{"formula": "monoclinic MnZr2TaO8", "sg": "C2/m", "case": "at 300 K", "xc": "r²SCAN+U", "intragranular κ_lat along the a axis (grain size 100 nm) [W/m·K]": 5.1, "κL along b in a single 100 nm grain [W/m·K]": 5.0, "c-axis κph within one 100 nm crystallite [W/m·K]": 5.7}
{"formula": "FeTi4(PO4)6", "sg": "P-1", "case": "at 600 K", "xc": "r²SCAN+U", "intragranular κ_lat along the a axis (grain size 100 nm) [W/m·K]": 1.6, "κL along b in a single 100 nm grain [W/m·K]": 1.5, "c-axis κph within one 100 nm crystallite [W/m·K]": 1.5}